PtSbS (Pca2_1)
functional: r2SCAN
mean interband ε2 from 800 to 2500 nm: 17

film of α-Pt2Si(112) on trigonal SrZn2As2(10-11)
functional: r2SCAN+rVV10
shortest distance across: 2.54 Å
interface dipole: 1.76 eV

TiNi6Sn (P4/mmm)
functional: r2SCAN
plasma frequency: 2.43 eV
rms Fermi velocity: 3.26 ×10⁵ m/s
resistivity times mean free path: 30.2 ×10⁻¹⁶ Ω m²
lowest plasma frequency: 2.42 eV
highest plasma frequency: 2.44 eV
resistivity times mean free path along best axis: 29.9 ×10⁻¹⁶ Ω m²

HfSiSe (P4/nmm), p-type carriers
functional: r2SCAN+SOC
remark: The undoped crystal's own electrons and holes change the coefficient by 10 μV/K or more up to 10²¹ per cm³ at 300 K, up to 10²¹ at 600 K and up to 10²¹ at 900 K, and the second set's often at heavier doping and lower temperature too. Those values, of which some even have their sign reversed, hang on the overlap, and on giving electrons and holes the same relaxation time. r2SCAN can close a real gap. HSE06 gives these bands no gap
highest power factor over relaxation time (900 K): 3.8 ×10¹⁰ W/(m K² s)